DFT results

Zr₄Al₂CN in P3̄m1, #164 by DFT-PBEsol => cell volume (8 atoms) 132.4 Å³
Pd2NiSi6 in I4/mmm by DFT (r2SCAN) => cell volume 269.3 Å³, number of atoms in the cell 18
Rh₃CuSn₂ in P3̄m1, #164 by DFT (r2SCAN) => cell volume (Z = 1) 92.28 Å³
GePbC in I4₁md, #109 by hybrid DFT (HSE06) => cell volume (12 atoms) 246.7 Å³, volume per atom 20.56 Å³
CdZnSi2SbP3 in P1 by hybrid DFT (HSE06) => cell volume 176.7 Å³, number of formula units Z 1, volume per atom 22.08 Å³
FeNbO₄ (iron orthoniobate) in Pnc2, #30 by DFT (r2SCAN) (remark: not the ground state) => cell volume 131.3 Å³, number of formula units Z 2, volume per atom 10.94 Å³
KPt₂In₃ in C2/m, #12 by DFT (r2SCAN) => cell volume (Z = 6) 847.4 Å³
MgZnZr₂O₆ in Cm, #8 by MACE-MPA-0 (machine-learned potential) => cell volume (20 atoms) 229.1 Å³
Nb₄W₂Ta₃ in P3̄m1, #164 by DFT (r2SCAN) => cell volume (Z = 1) 157.0 Å³, volume per atom 17.45 Å³
KCdI₂Br in P4/mmm, #123 by PET-MAD-S 1.6 (machine-learned potential) => cell volume 192.2 Å³, number of atoms in the cell 5
CoPd₃ in I4/mmm, #139 by DFT-PBEsol => cell volume 109.7 Å³, number of formula units Z 2
AsF₃ (arsenic(III) fluoride) in P6₃, #173 by r2SCAN+D4 => cell volume 136.3 Å³, number of atoms in the cell 8
AgBi₂O₄ in P4/ncc, #130 by DFT (r2SCAN) => cell volume (28 atoms) 472.6 Å³
Y₃₆CrW₅O₇₂ in P1̄, #2 by DFT (r2SCAN) => cell volume 1532 Å³, number of atoms in the cell 114
SrAgO2 in P4/mmm by r2SCANh => cell volume (4 atoms) 58.92 Å³
ZrNi₅ in Cmmm, #65 by hybrid DFT (HSE06) => cell volume (Z = 2) 144.0 Å³, volume per atom 12.00 Å³